First-principles data

formula  symmetry  system  theory  remark  result
zinc sulfate  Pnma  substitutional indium on the zinc site, in the growth that favours it most  r²SCAN with HSE06 band edges  further charges may be stable; By its imaginary polar vibration the perfect crystal would distort at 0 K, and these numbers are for the undistorted form  formation energy with Fermi level at valence band top (charge +1) -2.75 eV
rhodium trifluoride  R-3c  substitutional sulfur on the fluorine site, in the growth that favours it most  r²SCAN with HSE06 band edges  -  formation energy with Fermi level at valence band top (charge 0) 1.23 eV; formation energy with Fermi level at valence band top (charge -1) 4.08 eV
alpha-Al4SiC4  -  silicon self-interstitial, in the growth that favours it most  r²SCAN with HSE06 band edges  further charges may be stable  formation energy with Fermi level at valence band top (charge +2) 1.07 eV; formation energy with Fermi level at valence band top (charge +1) 2.92 eV; formation energy with Fermi level at valence band top (charge 0) 4.83 eV
stillwellite-type barium borophosphate  -  substitutional carbon on the oxygen site, site 6c at 0.14 0.32 0.96, in the growth that favours it most  r²SCAN with HSE06 band edges  -  formation energy with Fermi level at valence band top (charge +1) 1.44 eV; formation energy with Fermi level at valence band top (charge -1) 7.55 eV; formation energy with Fermi level at valence band top (charge -2) 12.48 eV
vanadium pentoxide  Pnma  vacant vanadium site, site 4c at 0.37 0.25 0.02, in equilibrium with the phases into which the crystal would decompose  r²SCAN+rVV10 with HSE06 band edges  further charges may be stable  formation energy with Fermi level at valence band top (charge +3) 1.32 eV; formation energy with Fermi level at valence band top (charge +2) 1.85 eV; formation energy with Fermi level at valence band top (charge +1) 3.83 eV; formation energy with Fermi level at valence band top (charge 0) 4.86 eV; formation energy with Fermi level at valence band top (charge -1) 6.66 eV; formation energy with Fermi level at valence band top (charge -2) 9.20 eV
titanium tin oxide TiSn3O8  Immm  substitutional aluminum on the tin site, site 2b at 0 0.5 0.5, in the growth that favours it most  r²SCAN with HSE06 band edges  -  formation energy with Fermi level at valence band top (charge +1) 1.86 eV; formation energy with Fermi level at valence band top (charge -1) 2.61 eV
Au1 O3 Se1  P-1  substitutional fluorine on the oxygen site, site 2i at 0.39 0.06 0.82, in equilibrium with the phases into which the crystal would decompose  r²SCAN+rVV10 with HSE06 band edges  -  formation energy with Fermi level at valence band top (charge +1) 0.02 eV; formation energy with Fermi level at valence band top (charge 0) 1.19 eV; formation energy with Fermi level at valence band top (charge -1) 2.77 eV
S2 Sc2 Se1  Immm  substitutional zirconium on the scandium site, in the growth that favours it most  r²SCAN with HSE06 band edges  -  formation energy with Fermi level at valence band top (charge +1) -1.44 eV; formation energy with Fermi level at valence band top (charge 0) 0.44 eV; formation energy with Fermi level at valence band top (charge -1) 2.56 eV; formation energy with Fermi level at valence band top (charge -2) 5.42 eV
rubidium molybdenyl iodate  Pna2_1  substitutional praseodymium on the rubidium site, in equilibrium with the phases into which the crystal would decompose  r²SCAN with HSE06 band edges  further charges may be stable  formation energy with Fermi level at valence band top (charge +2) -1.44 eV; formation energy with Fermi level at valence band top (charge +1) 1.42 eV
Al1 B1 Cu2 S4  I-4  vacant sulfur site, in the growth that favours it most  r²SCAN with HSE06 band edges  -  formation energy with Fermi level at valence band top (charge +2) 1.17 eV; formation energy with Fermi level at valence band top (charge +1) 2.65 eV; formation energy with Fermi level at valence band top (charge 0) 2.61 eV; formation energy with Fermi level at valence band top (charge -1) 4.92 eV; formation energy with Fermi level at valence band top (charge -2) 7.69 eV; formation energy with Fermi level at valence band top (charge -3) 11.05 eV
cuspidine (Ca4Si2O7F2)  -  hydrogen in an interstitial position, in the growth that favours it most  r²SCAN with HSE06 band edges  -  formation energy with Fermi level at valence band top (charge +1) -2.04 eV; formation energy with Fermi level at valence band top (charge 0) 3.09 eV; formation energy with Fermi level at valence band top (charge -1) 6.29 eV
magnesium selenate  Cmcm  substitutional chromium on the magnesium site, in equilibrium with the phases into which the crystal would decompose  r²SCAN with HSE06 band edges  further charges may be stable  formation energy with Fermi level at valence band top (charge +2) -1.63 eV; formation energy with Fermi level at valence band top (charge +1) -1.23 eV; formation energy with Fermi level at valence band top (charge 0) 2.57 eV; formation energy with Fermi level at valence band top (charge -1) 6.56 eV; formation energy with Fermi level at valence band top (charge -2) 10.68 eV; formation energy with Fermi level at valence band top (charge -3) 15.93 eV
CaAl2Si2-type BaMg2As2  -  substitutional chromium on the magnesium site, in the growth that favours it most  r²SCAN+rVV10 with HSE06 band edges  -  formation energy with Fermi level at valence band top (charge +3) 0.84 eV; formation energy with Fermi level at valence band top (charge +2) 0.07 eV; formation energy with Fermi level at valence band top (charge +1) 0.26 eV; formation energy with Fermi level at valence band top (charge 0) 0.81 eV; formation energy with Fermi level at valence band top (charge -1) 1.86 eV
O3-NaRhO2  -  hydrogen in an interstitial position, in the growth that favours it most  r²SCAN with HSE06 band edges  -  formation energy with Fermi level at valence band top (charge +1) 0.53 eV; formation energy with Fermi level at valence band top (charge 0) 2.30 eV; formation energy with Fermi level at valence band top (charge -1) 4.71 eV
K2(OH)Br  P21/m  H vacancy, in the growth that favours it most  r²SCAN with HSE06 band edges  further charges may be stable  formation energy with Fermi level at valence band top (charge 0) 0.75 eV; formation energy with Fermi level at valence band top (charge -1) 4.20 eV
lanthanum magnesium aluminum sulfide La3MgAlS7  P6_3  antisite aluminum on the magnesium sublattice, in the growth that favours it most  r²SCAN with HSE06 band edges  further charges may be stable  formation energy with Fermi level at valence band top (charge +1) -2.04 eV
AgBi3O2(PO4)2  P1  Bi vacancy, site 1a at 0.18 0.59 0.07, in equilibrium with the phases into which the crystal would decompose  r²SCAN with HSE06 band edges  -  formation energy with Fermi level at valence band top (charge +1) 2.56 eV; formation energy with Fermi level at valence band top (charge -2) 4.50 eV; formation energy with Fermi level at valence band top (charge -3) 6.09 eV
mercury beryllium selenide Hg4BeSe5  I-4  substitutional lithium on the beryllium site, in the growth that favours it most  r²SCAN+rVV10 with HSE06 band edges  -  formation energy with Fermi level at valence band top (charge +1) 0.90 eV; formation energy with Fermi level at valence band top (charge 0) 0.82 eV; formation energy with Fermi level at valence band top (charge -1) 0.83 eV
MgNH  P6/m  O on N's site, site 6j at 0.14 0.63 0, in equilibrium with the phases into which the crystal would decompose  r²SCAN with HSE06 band edges  -  formation energy with Fermi level at valence band top (charge -1) 4.42 eV
strontium stannate  Imma  substitutional antimony on the tin site, in the growth that favours it most  r²SCAN with HSE06 band edges  further charges may be stable; The perfect crystal gains by a distortion that a defect or a carrier set off in another calculation, so it is probably unstable at 0 K, and these numbers are for the undistorted form  formation energy with Fermi level at valence band top (charge +1) -2.99 eV
silicon diselenide  I-42d  substitutional nitrogen on the selenium site, in the growth that favours it most  r²SCAN+rVV10 with HSE06 band edges  further charges may be stable  formation energy with Fermi level at valence band top (charge 0) 2.54 eV; formation energy with Fermi level at valence band top (charge -1) 3.10 eV
ordered Mg0.5Cd0.5Te0.25Se0.75  C2  vacant selenium site, site 4c at 0.25 0.24 0.26, in the growth that favours it most  r²SCAN+rVV10 with HSE06 band edges  further charges may be stable  formation energy with Fermi level at valence band top (charge +2) -0.44 eV; formation energy with Fermi level at valence band top (charge 0) 2.02 eV
Al3 B1 C3  P6_3cm  substitutional beryllium on the boron site, site 4b at 1/3 2/3 0.26, in the growth that favours it most  r²SCAN with HSE06 band edges  -  formation energy with Fermi level at valence band top (charge 0) 1.85 eV; formation energy with Fermi level at valence band top (charge -1) 2.01 eV
rhombohedral indium oxide  -  vacant oxygen site, in the growth that favours it most  r²SCAN with HSE06 band edges  further charges may be stable  formation energy with Fermi level at valence band top (charge +2) -3.76 eV; formation energy with Fermi level at valence band top (charge +1) -1.29 eV; formation energy with Fermi level at valence band top (charge 0) 1.30 eV